DFT results

Compound, Space group, Case, Method, Remark, Electron effective mass m* [mₑ]
Ga6AlAsSb6, Imm2, -, HISS+SOC, doubtful, 0.15
FrLa(CO3)2, C2/c, -, DFT (r2SCAN), -, 2.50
SiN2, Pa-3, -2.4% biaxial strain in the (001) plane, optB86b-vdW, -, 0.72
CsBeF3, #62, -, DFT (r2SCAN), -, 0.53
Sr3Ce2HfN6, C2/m, -, DFT (r2SCAN), -, 0.74
ordered Cs0.5Rb1.5S, #115, -, DFT (PBEsol), -, 0.34
CaTiIrGa, F-43m, -, DFT (r2SCAN), -, 0.96
Bi2TaNbO8, P2, 1 + 1 superlattice, DFT (PBEsol), -, 1.32
Pb2ZnPuO8, #12, -, DFT (r2SCAN), -, 2.60
InAl4As3Sb2, Cm, -, MS-B86bl, doubtful, 0.11
PbGe2Br6, #12, -, r2SCAN+rVV10, -, 0.42
BaNd2Sc2O7, #136, -, DFT (r2SCAN), -, 0.83
PbFe2S4, #87, -, MS-PBEl, doubtful, 0.89
Sc4SiO8, #12, -, DFT (r2SCAN), -, 2.54
Mg2CdO3, #164, -, DFT (r2SCAN), -, 0.34
C12H11Br2HgN3O2, #2, -, r2SCAN+rVV10, -, 5.50
Rb2PbNb2O7, #44, -, DFT (r2SCAN), -, 1.50
C16H6O10V2, #98, -, r2SCAN+rVV10, -, 1.30
Na3US4, #65, -, DFT (r2SCAN), -, 19.00
CoPdO3, #148, -, r2SCAN+U, -, 3.10
SrGa2B2O7, #63, -, DFT (r2SCAN), -, 0.44
Co2GeO3, #2, -, r2SCAN+U, -, 2.10
Sr2MgS3, #164, -, DFT (r2SCAN), -, 0.44
cubic perovskite potassium manganese chloride, -, -, DFT-LDA, doubtful, 3.06
C18H12P4, #2, -, DFT-LDA, doubtful, 1.51
K6U5V2O23, #14, -, DFT (r2SCAN), -, 49.00
Y2CuInTe4, #63, -, r2SCAN+rVV10, -, 0.51
C7H4Br2O, P21/m, -, HSE06+D3(BJ), -, 4.86
Mg2CdZnSe4, R3m, -, PBEsol+D3(BJ), -, 0.22
magnesium metatitanate, #36, -, SCAN+rVV10, doubtful, 2.11
RbNaCdSe2, #156, -, r2SCAN+rVV10, -, 0.19
MgAl4VO8, #160, -, r2SCAN+U, -, 0.41